Zr2TaAg (Pmmm) / DFT (r2SCAN) / PDOS(EF) of zirconium 4d orbitals per eV per atom of Zr 0.80 / PDOS(EF) of tantalum 5d orbitals per eV per atom of Ta 0.82 / PDOS(EF) of silver 4d orbitals per eV per atom of Ag 0.066
Na3Mn2CrSe6 (C2/m) / DFT (r2SCAN) / PDOS(EF) of manganese 3d orbitals per eV per atom of Mn 0.44 / PDOS(EF) of chromium 3d orbitals per eV per atom of Cr 0.14 / PDOS(EF) of selenium 4p orbitals per eV per atom of Se 0.43
Hf3CuAl3Ge2 (P-62m) / DFT (r2SCAN) / PDOS(EF) of hafnium 5d orbitals per eV per atom of Hf 0.28 / PDOS(EF) of copper 3d orbitals per eV per atom of Cu 0.024 / PDOS(EF) of aluminum 3p orbitals per eV per atom of Al 0.041 / PDOS(EF) of germanium 4s orbitals per eV per atom of Ge 0.003 / PDOS(EF) of germanium 4p orbitals per eV per atom of Ge 0.020
Ag4Sn2Te5 (R-3m) / r2SCAN+rVV10 / PDOS(EF) of silver 4d orbitals per eV per atom of Ag 0.19 / PDOS(EF) of tin 5s orbitals per eV per atom of Sn 0.17 / PDOS(EF) of tin 5p orbitals per eV per atom of Sn 0.084 / PDOS(EF) of tellurium 5s orbitals per eV per atom of Te 0.006 / PDOS(EF) of tellurium 5p orbitals per eV per atom of Te 0.74